DFT results

* KNO2 (Cm): rev-vdW-DF2 net magnetic moment μ 0.00 μB per atom
* TbSb (Fm-3m), electrons: r2SCAN+SOC (remark: The undoped crystal's own electrons and holes change the coefficient by 10 μV/K or more up to 10²⁰ per cm³ at 300 K, up to 10²¹ at 600 K and up to 10²¹ at 900 K, and the second set's often at heavier doping and lower temperature too. Those values hang on the overlap, and on giving electrons and holes the same relaxation time. r2SCAN can close a real gap. In the DFT code and without spin-orbit coupling, HSE06 gives these bands no gap) absolute Seebeck coefficient S(T = 600 K) at doping level N = 1e+18 cm⁻³ -13 uV/K, absolute Seebeck coefficient S(T = 600 K) at doping level N = 1e+19 cm⁻³ -13 uV/K, absolute Seebeck coefficient S(T = 600 K) at doping level N = 1e+20 cm⁻³ -14 uV/K, absolute Seebeck coefficient S(T = 600 K) at doping level N = 1e+21 cm⁻³ -19 uV/K
* CrUBa₂O₆ (Fm3̄m, #225): r2SCAN+SOC maximum site-projected spin moment 2.750 μB, largest orbital moment magnitude on any atom 0.444 μB
* ordered ZnS₀.₅Se₀.₅ (P3m1, #156): DFT-PBEsol elastic stiffness constant C13 41.88 GPa, elastic stiffness constant C33 135.7 GPa, elastic stiffness constant C44 25.52 GPa, polycrystalline Poisson's ratio ν (Hill average) 0.311, polycrystalline longitudinal sound velocity 4.809 km s⁻¹, transverse sound velocity vt of the polycrystalline aggregate 2.519 km s⁻¹
* Al₄Sc₂Ba₆O₁₅ (P2/c, #13): r2SCAN with HSE06 band edges p-type pinning energy E_pin(p) − E_VBM 1.12 eV, n-type Fermi-level limit below the conduction band edge 0.45 eV
* Nb₄N₅ (I4/m, #87): DFT-r2SCAN ρ(300 K) 110.0 μΩ cm
* TmLaNa₂Te₄ (P2/m, #10): r2SCAN+rVV10 shifted to the HSE06 gap (remark: 4f levels left out) theoretical excess of the optical onset over the energy gap 0.78 eV, direct optical absorption onset E_onset at 10 μm⁻¹ 2.85 eV, direct contribution to the absorption coefficient at 589 nm 0.058 per μm, ideal solar conversion efficiency of a 0.5 micron thick PV cell without phonon-assisted absorption 8.0 %
* TaIr7 (Fm-3m), at 600 K: DFT-r2SCAN (remark: metallic, and in good metals electrons carry most of the heat; by r2SCAN, their part is 66 W/(m K) at 300 K; the lattice part leaves out scattering by electrons, so may be too high) lattice thermal conductivity κL 8.8 W m⁻¹ K⁻¹, lattice thermal conductivity without isotope scattering 8.8 W m⁻¹ K⁻¹, lattice thermal conductivity of a polycrystal with 100 nm grains 7.1 W m⁻¹ K⁻¹, lattice heat diffusivity 3.1 mm²/s, heat capacity at constant volume (Cv) 2.82 MJ/(m³ K), heat-capacity-weighted mean anharmonic linewidth relative to frequency (%) 0.72